When Al6AsP5 (No. 156) (at 2 GPa) is calculated with GGA-PBEsol, the volume is 20.4 Å³ per atom.